According to DFT (r2SCAN), Zr2Rh3Pd3 [Pmmm, no. 47] has a field gradient Vzz (Zr) of 0.51 ×10²¹ V/m², a field gradient's asymmetry (Zr) of 0.75, a quadrupole coupling size (Zr) of 2.15 MHz and a highest NQR line (Zr) of 0.593 MHz.

At the r2SCAN+rVV10 level, rubidium thiocyanate (RbSCN) [Pnma, no. 62] shows a field gradient Vzz (N) of -4.45 ×10²¹ V/m², a field gradient's asymmetry (N) of 0.03, a quadrupole coupling size (N) of 2.20 MHz, a highest NQR line (N) of 1.67 MHz, a field gradient Vzz (S) of 21.9 ×10²¹ V/m² and a field gradient's asymmetry (S) of 0.00.

At the DFT (r2SCAN) level, HoPt2Si [Pnma, no. 62] shows a field gradient Vzz (Si) of 1.70 ×10²¹ V/m².

According to r2SCAN+U, Rb3Na2PuF9 [P-3m1, no. 164] has a field gradient Vzz (Na) of -0.042 ×10²¹ V/m², a field gradient's asymmetry (Na) of 0.00, a quadrupole coupling size (Na) of 0.106 MHz and a highest NQR line (Na) of 0.053 MHz.

According to DFT (r2SCAN), Ti4NiRu [P4/mmm, no. 123] has a field gradient Vzz (Ni) of -1.16 ×10²¹ V/m², a field gradient's asymmetry (Ni) of 0.00, a quadrupole coupling size (Ni) of 4.55 MHz, a highest NQR line (Ni) of 2.27 MHz, a field gradient Vzz (Ru) of 0.79 ×10²¹ V/m² and a field gradient's asymmetry (Ru) of 0.00.

According to DFT (r2SCAN), PdPt2B [Imma] has a field gradient Vzz (Pd) of 6.64 ×10²¹ V/m², a field gradient's asymmetry (Pd) of 0.09, a quadrupole coupling size (Pd) of 106 MHz, a highest NQR line (Pd) of 31.7 MHz and a field gradient Vzz (B) of -0.10 ×10²¹ V/m².

At the DFT (r2SCAN) level, Ru3CuGa4 [Pmmm, no. 47] shows a field gradient Vzz (Cu) of 4.77 ×10²¹ V/m², a field gradient's asymmetry (Cu) of 0.20, a quadrupole coupling size (Cu) of 25.4 MHz and a highest NQR line (Cu) of 12.8 MHz.

At the r2SCAN+rVV10 level, Tl3PaI2Cl6 [C2/m, no. 12] shows a field gradient Vzz (I) of 8.50 ×10²¹ V/m², a field gradient's asymmetry (I) of 0.24, a quadrupole coupling size (I) of 141 MHz and a highest NQR line (I) of 42.0 MHz.

At the DFT (r2SCAN) level, C54 titanium disilicide [Fddd, no. 70] shows a field gradient Vzz (Ti) of 1.49 ×10²¹ V/m², a field gradient's asymmetry (Ti) of 0.20, a quadrupole coupling size (Ti) of 8.89 MHz, a highest NQR line (Ti) of 1.90 MHz, a field gradient Vzz (Si) of -3.35 ×10²¹ V/m² and a field gradient's asymmetry (Si) of 0.13.

At the DFT (r2SCAN) level, defect stannite zinc gallium selenide shows a field gradient Vzz (Zn) of -0.92 ×10²¹ V/m², a field gradient's asymmetry (Zn) of 0.00, a quadrupole coupling size (Zn) of 2.73 MHz, a highest NQR line (Zn) of 0.818 MHz, a field gradient Vzz (Ga) of 0.147 ×10²¹ V/m² and a field gradient's asymmetry (Ga) of 0.00.

According to DFT (r2SCAN), Hf2Rh3Sn [P-3m1, no. 164] has a field gradient Vzz (Hf) of 8.89 ×10²¹ V/m², a field gradient's asymmetry (Hf) of 0.00, a quadrupole coupling size (Hf) of 725 MHz, a highest NQR line (Hf) of 155 MHz, a field gradient Vzz (Sn) of -2.84 ×10²¹ V/m² and a field gradient's asymmetry (Sn) of 0.00.

At the r2SCAN+rVV10 level, La6Bi3Sb2Te [C2/m, no. 12] shows a field gradient Vzz (Sb) of -0.90 ×10²¹ V/m², a field gradient's asymmetry (Sb) of 0.73, a quadrupole coupling size (Sb) of 11.8 MHz, a highest NQR line (Sb) of 3.25 MHz, a field gradient Vzz (Te) of 1.62 ×10²¹ V/m² and a field gradient's asymmetry (Te) of 0.69.